Calculations on CaRu2GeAs (I4mm) with HSE06 yield a unit cell volume (10 atoms) of 178.1 Å³ and a volume per atom of 17.81 Å³.